formula & space group & case & functional & mean outward shift of the defect site's first shell of neighbours [Å] & largest shift of a host atom [Å] \\
\hline
Hf3Mo2Pd & Cmmm & neutral Hf vacancy (14-fold site), 24-atom cell & r2SCAN & -0.058 & 0.371 \\
Pd$_{9}$V$_{2}$Mg & #123 & neutral Mg vacancy, periodic cell with 48 atoms & r2SCAN & -0.025 & 0.038 \\
Bi$_{5}$SbS$_{4}$Te$_{5}$ & #1 & neutral Bi vacancy (site 2 of 5), periodic cell with 30 atoms & rVV10 & 0.087 & 0.414 \\
MoW$_{2}$Nb$_{3}$ & #99 & neutral antisite Mo on the Nb sublattice (next to 4 Mo and 4 W), periodic cell with 24 atoms & r2SCAN & -0.021 & 0.024 \\
NbAgIn2 & P4/mmm & neutral In vacancy, 32-atom cell & r2SCAN & -0.059 & 0.155 \\
NbMoAs$_{3}$ & #12 & neutral antisite Mo on the Nb sublattice, periodic cell with 30 atoms & r2SCAN & -0.033 & 0.058 \\
Pb2Sn2Se3Te & Pmmm & neutral Te vacancy, 32-atom cell & r2SCAN & -0.132 & 0.236 \\
LaMn2Rh3 & P6/mmm & neutral La-on-Mn antisite, 36-atom cell & r2SCAN & 0.088 & 0.122 \\
Sn$_{4}$S$_{4}$Se$_{3}$Te & #6 & neutral S vacancy (site 3 of 4), periodic cell with 24 atoms & r²SCAN+D3(BJ) & 0.066 & 0.581 \\
SnPb$_{5}$S$_{2}$Te$_{4}$ & #6 & neutral antisite Pb on the Te sublattice (site 3 of 4), periodic cell with 24 atoms & r2SCAN & -0.004 & 0.108 \\
AgY$_{4}$ & #139 & neutral Ag vacancy, periodic cell with 25 atoms & r2SCAN & -0.028 & 0.048 \\
RhIr$_{4}$Y$_{2}$B$_{4}$ & #69 & neutral Ir vacancy (site 2 of 2), periodic cell with 33 atoms & r2SCAN & -0.107 & 0.204 \\
Pt$_{5}$SSe$_{8}$Te & #156 & neutral Pt vacancy (site 5 of 5), periodic cell with 45 atoms & r²SCAN+D3(BJ) & 0.010 & 0.250 \\
PbLa$_{2}$I$_{2}$ & #166 & neutral antisite I on the Pb sublattice, periodic cell with 35 atoms & r²SCAN+D3(BJ) & 0.134 & 0.145 \\
BiCa$_{8}$Sb$_{5}$ & #82 & neutral antisite Bi on the Ca sublattice (site 2 of 2), periodic cell with 28 atoms & r2SCAN & -0.019 & 0.122 \\
zinc-blende AlAs & #216 & neutral antisite Al on the As sublattice, periodic cell with 32 atoms & r2SCAN & 0.107 & 0.107 \\